First-principles data

r²SCAN run on Rh-Zn-Al compound Rh₅ZnAl₄ (P4/mmm) finished: formation energy = -1.06 eV/atom